Computed values

[r²SCAN+U] TlCrF3 (P4/mbm, no. 127): absolute local spin moment on Cr including SOC = 3.09 μB
[r²SCAN+U] Ra2CoMoO6 (Fm-3m): absolute local spin moment on Co including SOC = 2.66 μB
[DFT-r2SCAN] MnRhPtCu (F-43m, no. 216): absolute local spin moment on Mn including SOC = 3.81 μB
[DFT-r2SCAN] Na2Cr3Te2Se4 (C2/m, no. 12): absolute local spin moment on Cr including SOC = 2.94 μB, absolute local spin moment on Te including SOC = 0.18 μB, absolute local spin moment on Se including SOC = 0.14 μB, total spin moment (SOC included) = 8.36 μB per formula unit
[r²SCAN+rVV10] Li3Y2PuTe6 (C2/m, no. 12): absolute local spin moment on Pu including SOC = 4.78 μB
[DFT-r2SCAN] Ti2W (I4/mmm, no. 139): absolute local spin moment on Ti including SOC = 0.40 μB, total spin moment (SOC included) = 1.05 μB per formula unit
[r²SCAN+U] Ca15NiIr4O24 (C2, no. 5): absolute local spin moment on Ni including SOC = 1.66 μB
[DFT-r2SCAN] AmZrO3 (Pnma, no. 62): absolute local spin moment on Am including SOC = 5.89 μB
[DFT-r2SCAN] KAg2SnF8 (P2/m): absolute local spin moment on Ag including SOC = 0.28 μB
[DFT-r2SCAN] LaEuAu2 (P21/m): absolute local spin moment on Eu including SOC = 6.78 μB
[r²SCAN+U] SrBi3Fe3TiO12 (R3): absolute local spin moment on Fe including SOC = 3.91 μB
[r²SCAN+U+rVV10] Fr2NaMoBr6 (Fm-3m, no. 225): absolute local spin moment on Mo including SOC = 2.31 μB
[DFT-r2SCAN] TlBeCrS3 (Cmcm, no. 63): absolute local spin moment on Cr including SOC = 2.77 μB
[DFT-r2SCAN] CmHPo (P-6m2, no. 187): Cm spin moment magnitude (with SOC) = 6.27 μB
[DFT-r2SCAN] FeNi3Ir2 (P-1, no. 2): absolute local spin moment on Fe including SOC = 3.11 μB
[r²SCAN+U] CsMgUBr6 (P-31c, no. 163): absolute local spin moment on U including SOC = 2.68 μB, total spin moment (SOC included) = 2.90 μB per formula unit